First-principles data

Crystal	Symmetry	System	Theory	Remark	Result
TiVGe4 (titanium vanadium germanide)	F222	(001) plane strained biaxially by +1.6%	SevenNet-l3i5 (machine-learned potential)	-	energy relative to the unstrained cell 4.718 meV/atom; mean in-plane stress, positive in tension 2.917 GPa
ZrTa2C3 (zirconium tantalum carbide)	I4/mmm	under uniaxial strain of -2.4% in the [100] direction	SevenNet-0 (machine-learned potential)	-	energy relative to the unstrained cell 6.582 meV/atom; uniaxial stress, positive in tension -7.399 GPa
TiW2S5Te	Cm	(001) plane strained biaxially by -1%	GFN1-xTB (tight binding)	doubtful: it relaxed to a cell whose proportions differ from the given one's by over 8%	energy relative to the unstrained cell 1.603 meV/atom; mean in-plane stress, positive in tension -1.550 GPa
SrRu2O6	P-31m	-4.5% biaxial strain in the (0001) plane	DFT (LDA)	-	energy relative to the unstrained cell 39.56 meV/atom; mean in-plane stress, positive in tension -9.769 GPa